DFT results

Within r2SCAN+D4, P2H9Cl7 [P1] is found to have a net magnetic moment per formula unit of 0.00 μB.